BaZrO$_3$ [R-3, No. 148]
functional: r2SCAN+rVV10
magnetic moment: 0.00 μB per formula unit

NiMn$_2$S$_3$ [P6$_3$22, No. 182]
functional: r2SCAN+rVV10
net magnetic moment: 0.00 μB per formula unit

L12 MnNi$_3$ [Pm-3m, No. 221]
functional: r2SCAN+rVV10
magnetic moment: 5.48 μB per formula unit

beta-pyrochlore CsW$_2$O$_6$
functional: DFT (r2SCAN)
total magnetic moment: 1.00 μB per formula unit

Ti$_6$Fe$_3$CoZn$_2$ [I4mm, No. 107]
functional: DFT (r2SCAN)
remark: doubtful; another spin order may be lower
magnetic moment: 1.13 μB per formula unit

Ca$_2$MnZn$_2$As$_2$O$_2$ [I4/mmm, No. 139]
functional: DFT (r2SCAN)
remark: the magnetic order is undecided
magnetic moment per formula unit: 0.00 μB

TiCrC$_2$ [P6$_3$/mmc, No. 194]
functional: DFT (r2SCAN)
net magnetic moment: 0.00 μB/formula unit

IrTa$_8$Si$_{16}$N$_{32}$ [Amm2, No. 38]
functional: DFT (r2SCAN)
total magnetic moment: 0.00 μB/formula unit

FeCo4 [P-3m1]
functional: DFT (r2SCAN)
remark: another spin order may be lower
magnetic moment: 9.86 μB/formula unit

LaFeO$_3$ [P4/mbm, No. 127]
functional: PBEsol+U
remark: another spin order may be lower
magnetic moment: 5.00 μB/formula unit

Cs$_2$LiCoF$_6$ [P-3m1, No. 164]
functional: r2SCAN+rVV10
magnetic moment: 0.00 μB per formula unit

Ti$_2$MnB$_6$ [R-3m, No. 166]
functional: SCAN
remark: another spin order may be lower
magnetic moment: 3.04 μB/formula unit